Computed values

ZrMo$_{2}$N$_{3}$ in No. 129 / PET-OMat-S (machine-learned potential) / volume of the conventional unit cell (12 atoms): 128.9 Å³
CuAl in No. 51 / r²SCAN / volume of the conventional unit cell: 51.93 Å³ / number of atoms in the cell: 4
alpha-CuInSe$_{2}$ / PET-OMat-S (machine-learned potential) / cell volume (16 atoms): 405.8 Å³
ScSbO$_{4}$ in No. 13 / r²SCAN / unit cell volume (Z = 2): 139.9 Å³
Sr2LaScO5 in C2 / r²SCAN / cell volume (36 atoms): 557.3 Å³
Ni$_{4}$Bi$_{2}$Sb$_{2}$As$_{3}$P in No. 1 / PET-OMat-S (machine-learned potential) / cell volume: 224.0 Å³ / number of atoms in the cell: 12
ZrPt$_{2}$Cu in No. 123 / r²SCAN / cell volume (Z = 1): 64.20 Å³
K$_{3}$Li$_{2}$I$_{5}$ in No. 44 / GGA-PBEsol / cell volume V: 767.0 Å³ / number of formula units Z: 2
HfSnSi$_{2}$CGe$_{3}$ in No. 8 / r²SCAN / unit cell volume: 322.4 Å³ / number of formula units Z: 2
HfTi2VSe8 in P2/m / rVV10 / volume of the conventional unit cell: 274.3 Å³ / number of formula units Z: 1 / volume per atom: 22.86 Å³
Cd$_{4}$B$_{6}$O$_{13}$ in No. 217 / r²SCAN / unit-cell volume: 475.6 Å³ / number of atoms in the cell: 46
Pb$_{2}$NiTeO$_{6}$ in No. 148 / r²SCAN+U / volume of the unit cell (hexagonal axes): 381.9 Å³ / number of formula units Z: 3